First-principles data

compound & symmetry & case & method & result \\
\hline
NiRhPt & Cm, monoclinic & - & DFT (r2SCAN) & G 108 GPa; Young's modulus E 281 GPa; lateral contraction ratio ν 0.30; ρ_calc 14.7 g/cm³; incompressibility K 237 GPa; universal anisotropy factor A_U 0.41 \\
RhTe6I3 & R-3c, rhombohedral & T/K = 300 & r2SCAN+rVV10 & phononic part of the thermal conductivity 0.92 W/(m K); isotopically pure κ_ph 0.92 W/(m K); lattice thermal conductivity κ_L for 100 nm grains 0.75 W/(m K); lattice thermal diffusivity α_L 0.78 mm²/s; volumetric heat capacity at constant volume 1.17 MJ/(m³ K); anharmonic phonon linewidth as a percentage of phonon frequency (weighted by heat capacity) 2.0 \\
Ba7As3 & P6_3mc, hexagonal & - & r2SCAN+rVV10 & stiffness matrix element C11 41.2 GPa; stiffness matrix element C12 14.8 GPa; stiffness matrix element C13 11.2 GPa; stiffness matrix element C33 27.4 GPa; stiffness matrix element C44 10.9 GPa \\
La2Tc2O7 & Fd-3m, cubic & - & DFT (r2SCAN) & formation enthalpy -2.68 eV/atom \\